DFT results

| compound | symmetry | system | theory | result |
|---|---|---|---|---|
| Bi6ZnO7(PO4)2 | C2 | N on O's site, site 4c at 0.18 0.69 0.85 | r²SCAN with HSE06 band edges | zero-phonon transition energy for electron capture by the q = 0 defect 2.64 eV; average vibrational quantum for electron capture by a centre of charge 0 60 meV; peak photon energy emitted if electron capture by the 0 charge state is radiative 1.62 eV |
| sodium indium double tungstate | P2/c, monoclinic | - | r²SCAN | elastic stiffness C11 131 GPa; elastic stiffness C12 60.3 GPa; elastic stiffness C13 64.8 GPa; elastic stiffness C22 147 GPa; elastic stiffness C23 60.5 GPa; elastic stiffness C33 216 GPa |